WGeSi2O8 [P3] / MACE-MPA-0 (machine-learned potential) / unit-cell volume 220.3 Å³ / number of atoms in the cell 12 / volume per atom 18.35 Å³
cubic gallium arsenide / GFN1-xTB (tight binding) / volume of the unit cell 192.8 Å³ / number of atoms in the cell 8
MgTl2Se4 [P-42m] / PET-OMAD-S (machine-learned potential) / cell volume (Z = 1) 200.1 Å³
Ti2CN [R-3m] / PET-MAD-S 1.6 (machine-learned potential) / volume of the conventional unit cell (hexagonal axes, Z = 3) 118.4 Å³
VPt3 [Pm-3m] / MACE-MPA-0 (machine-learned potential) / conventional cell volume 60.43 Å³ / number of formula units Z 1 / volume per atom 15.11 Å³
Ba2Cs2Te3 [I4/mmm] / DFT (r2SCAN) / unit cell volume 796.6 Å³ / number of atoms in the cell 14
PdIr4Nb5 [P4/mmm] / SevenNet-0 (machine-learned potential) / unit cell volume 163.1 Å³ / number of atoms in the cell 10 / volume per atom 16.31 Å³
AgScSrS3 [Cmcm] / r²SCANh / unit cell volume 514.8 Å³ / number of formula units Z 4 / volume per atom 21.45 Å³
Pt2Pd2Zr3As4 [Fmm2] / hybrid DFT (HSE06) / volume of the conventional unit cell (44 atoms) 894.1 Å³ / volume per atom 20.32 Å³
Na2VFeO4 [C2] / PBE+U / unit cell volume (Z = 6) 530.9 Å³ / volume per atom 11.06 Å³
ordered Zr0.5Ti1.5Ta [P4/mmm] / SevenNet-0 (machine-learned potential) (remark: doubtful: it relaxed to a cell whose proportions differ from the given one's by over 8%) / unit cell volume 111.0 Å³ / number of atoms in the cell 6
Gd3SbO3 [C2/m] / DFT (r2SCAN) / volume of the conventional unit cell (Z = 4) 540.4 Å³
Rb3Sb7 [R3m] / r²SCAN+rVV10 / unit cell volume (hexagonal axes) 1382 Å³ / number of atoms in the cell 30
Ga4B2N3P3 [P3m1] / rev-vdW-DF2 / cell volume 160.4 Å³ / number of formula units Z 1
AlInCuLiTe3S [P1] / DFT (r2SCAN) / conventional cell volume (8 atoms) 218.7 Å³ / volume per atom 27.34 Å³
LiYbBO3 [P21/c] / DFT (r2SCAN) / unit cell volume (24 atoms) 256.6 Å³